First-principles data

## rhombohedral Rb7 Te4 Tl1 (space group R-3m)
r2SCAN meta-GGA results
formation energy: -1.08 eV per atom

## tetragonal C1 Ni1 Ru2 Y1 (space group P4/mmm)
r2SCAN meta-GGA results
plasma frequency: 3.50 eV
rms Fermi velocity: 4.52 ×10⁵ m/s
resistivity times mean free path: 20.4 ×10⁻¹⁶ Ω m²
lowest plasma frequency: 2.41 eV
highest plasma frequency: 3.94 eV
resistivity times mean free path along best axis: 16.2 ×10⁻¹⁶ Ω m²

## tetragonal Bi4 F13 K1 (space group I-4), S_F, 8g site at (0.12, 0.77, 0.28)
r2SCAN with HSE06 band edges results
remark: further charges may be stable
emission width at 300 K (electron capture at charge 0): 0.66 eV

## tetragonal LaCuOS(001)/cubic ZnTe(100) interface
r2SCAN+rVV10 with HSE06 band edges results
valence offset (film less substrate): 0.0229 eV
conduction offset (film less substrate): 0.846 eV

## triclinic Cl8 Li2 Pb1 Tc1 (space group P-1)
r2SCAN+rVV10 results
sizes of spin moments (with spin-orbit coupling, Tc): 1.99 μB

## tetragonal Fe1 Ir1 Pt6 (space group I4/mmm), under biaxial strain of +2% in the (001) plane
rMS-RPBEl results
density of states within about 0.2 eV of the Fermi level: 0.826 states/eV per atom
spin polarisation near the Fermi level: 12.30 %
largest spin moment on one atom: 3.398 μB
energy relative to the unstrained cell: 13.51 meV/atom
mean in-plane stress, positive in tension: 7.142 GPa

## ordered Hf₀.₅Zr₀.₅O₂ (space group Cmmm), Ge_Zr
r2SCAN with HSE06 band edges results
zero phonon line (hole capture at charge -2): 3.48 eV
relaxation energy (hole capture at charge -2): 1.22 eV
mean phonon energy (hole capture at charge -2): 60 meV
lower bound on the Huang Rhys factor (hole capture at charge -2): 20.4
classical barrier to nonradiative capture (hole capture at charge -2): 1.04 eV
emission peak if radiative (hole capture at charge -2): 2.25 eV

## hexagonal As1 Hf4 N2 Te1 (space group P-6m2)
r2SCAN meta-GGA results
phonon-limited resistivity at 300 K: 45.4 μΩ cm